Computed values

With r2SCAN, we obtain for LaY4Al [P4/mmm, tetragonal] a principal EFG component Vzz at the La site of -3.83 ×10²¹ V/m², an asymmetry parameter of the electric field gradient at La of 0.44, a La quadrupolar coupling magnitude of 19.1 MHz, a La NQR frequency ν_NQR (highest line) of 4.01 MHz, a principal EFG component Vzz at the Al site of -1.24 ×10²¹ V/m² and an asymmetry parameter of the electric field gradient at Al of 0.12.